DFT results

| crystal | symmetry | method | remark | result |
|---|---|---|---|---|
| TiAuIn | Cmcm, No. 63 | r2SCAN | - | total magnetic moment 0.00 μB per formula unit |
| Cu$_{2}$Fe$_{2}$Ge$_{4}$O$_{13}$ | P2$_{1}$/m, No. 11 | r2SCAN+U | - | total magnetic moment per formula unit 0.00 μ_B |
| CsSrBiO$_{3}$ | P6$_{3}$mc, No. 186 | r2SCAN | - | total magnetic moment per formula unit 0.00 μ_B |
| Ca$_{3}$In$_{2}$O$_{6}$ | Pmc2$_{1}$, No. 26 | r2SCAN+U | - | net moment 0.00 μB/formula unit |
| Co$_{2}$PdPt$_{2}$ | I4mm, No. 107 | r2SCAN | - | total spin moment per formula unit 5.2 μB |
| Sr$_{2}$NiTeO$_{6}$ | P2$_{1}$/c, No. 14 | r2SCAN+U | - | total magnetic moment 0.00 μB per formula unit |
| Fe$_{3}$Co$_{2}$Mn | P4/mmm, No. 123 | LDA | another spin order may be lower | net magnetic moment 11.86 μB/formula unit |
| Ba2FeTaO6 | P4/mmm | HSE12s | not the ground state | magnetic moment 5.00 μB per formula unit |
| V$_{3}$SnSe$_{8}$ | P-3m1, No. 164 | BEEF-vdW | another spin order may be lower | magnetic moment 3.06 μB/formula unit |
| LiIrAl$_{2}$ | Fm-3m, No. 225 | r2SCAN | - | net magnetic moment 0.00 μB/formula unit |
| HfCo$_{2}$Si$_{2}$ | I4/mmm, No. 139 | r2SCAN | - | total magnetic moment per formula unit 0.00 μB |
| Ba$_{2}$VBr$_{6}$ | P2$_{1}$/c, No. 14 | r2SCAN+U+rVV10 | - | total magnetic moment 0.00 μB per formula unit |
| Ru$_{6}$Cu$_{2}$IrCo$_{6}$ | Cm, No. 8 | GAM | not the ground state | total magnetic moment 12.93 μB/formula unit |
| Ti$_{9}$O$_{2}$N$_{8}$ | R-3m, No. 166 | r2SCAN | - | total spin moment per formula unit 0.00 μB |
| MgMnIn$_{4}$Se$_{8}$ | R3m, No. 160 | HSE06 | not the ground state | total spin moment per formula unit 5.00 μB |
| La2FeScSe6 | Fm-3m | r2SCAN | doubtful; another spin order may be lower | total spin moment 0.99 μB/formula unit |